First-principles data

crystal & symmetry & system & functional & result & lab value \\
\hline
YPS & Pnma & - & DFT-r2SCAN & E_above_hull 72 meV per atom; cohesion energy 5.22 eV per atom; DOS(E_F) 0.012 per eV per atom; γ_bare 0.09 mJ/(mol K²); ρ_calc 4.26 g/cm³ & - \\
BaSrLaWO6 & P-1 & - & r2SCAN+U & vib. entropy (50 K) 30 J/(mol K); vib. entropy (100 K) 88 J/(mol K); vib. entropy (200 K) 191 J/(mol K); vib. entropy (298 K) 270 J/(mol K); vib. entropy (600 K) 428 J/(mol K); vib. entropy (1000 K) 552 J/(mol K) & - \\
Ni4P3S5 & R3 & - & DFT-r2SCAN & E_above_hull 54 meV per atom; cohesion energy 4.03 eV per atom; DOS(E_F) 0.31 per eV per atom; γ_bare 8.6 mJ/(mol K²); ρ_calc 4.67 g/cm³ & - \\
ZrO2 & P42/nmc & at 15 GPa & DFT-PBEsol & S_298.15 47.82 J/(mol K) & ZrO2 (phase not stated) at ambient pressure: standard entropy 12.03 cal/(mol K) (298 K) \\
MgZn2-type ThTc2 & - & - & DFT-r2SCAN & isochoric heat capacity C_V at T = 50 K 30.9 J/(mol K); isochoric heat capacity C_V at T = 100 K 55.8 J/(mol K); isochoric heat capacity C_V at T = 200 K 69.0 J/(mol K); isochoric heat capacity C_V at T = 298 K 72.0 J/(mol K); isochoric heat capacity C_V at T = 600 K 74.1 J/(mol K); isochoric heat capacity C_V at T = 1000 K 74.7 J/(mol K) & - \\
CoSc6Se5 & C2/m & - & DFT-r2SCAN & E_above_hull 0.0 meV per atom; cohesion energy 5.04 eV per atom; DOS(E_F) 0.21 per eV per atom; γ_bare 5.9 mJ/(mol K²); ρ_calc 4.88 g/cm³ & - \\
SrMgBiH & P4/nmm & element: H & r2SCAN, harmonic, at constant volume & constant-volume heat capacity at 298 K (r2SCAN, harmonic approximation) 80.8 J/(mol K) & - \\
Mo2Co3Si4 & Imm2 & - & PBEsol+DMFT & γ_el 22.239 mJ/(mol K²) & - \\
MgIn6Ga & P4/mmm & - & DFT-r2SCAN & cohesion energy 2.37 eV per atom; DOS(E_F) 0.34 per eV per atom; γ_bare 6.32 mJ/(mol K²); ρ_calc 6.68 g/cm³ & - \\
NiSb2O4 & P4_2/mbc & - & a learned potential, harmonic, on a structure that the potential relaxed and DFT didn't & upper-to-lower edge frequency ratio of the lowest phonon band gap (machine-learning potential, 1 if no gap) 1.02; zero-point energy from a machine-learned potential 61.7 meV per atom; MLIP vibrational entropy S_vib at 298 K 160.3 J/(mol K) & - \\
A15 Mo3Sn & - & - & PBEsol+DMFT & γ_el 6.388 mJ/(mol K²) & - \\
LaAg2Sn2 & C2/m & - & DFT-r2SCAN & E_above_hull 32 meV per atom; cohesion energy 3.68 eV per atom; DOS(E_F) 0.30 per eV per atom; γ_bare 3.55 mJ/(mol K²); ρ_calc 8.00 g/cm³; E_form (SOC) -0.444 eV per atom & - \\